{"formula": "NbTa2", "sg": "Fmmm, orthorhombic", "xc": "linear response in LDA", "largest Stoner factor": 0.42}